Compound & Symmetry & Functional & Magnetic moment [μB/formula unit] \\
\hline
orthorhombic ZrTiGe$_2$ & Pmn2$_1$, orthorhombic & r²SCAN+rVV10 & 0.00 \\
Na6LiSc14As7S14 & P-3 & r²SCAN+rVV10 & 0.00 \\